First-principles data

monoclinic B2F9O6Tm5 in C2/c / r2SCAN meta-GGA / formation energy -4.03 eV/atom
tetragonal CoCu4Sc5 in P4/mmm / r2SCAN meta-GGA / nearest neighbours (Sc–Co) 2.74 Å / nearest neighbours (Sc–Cu) 2.79 Å